When CuCd2AlTe4 (I-42m) is calculated with derived from AFQMC on cohesion (with the RPA's size correction), the correlation component E_coh^corr of the cohesive energy is 1.33 eV per atom.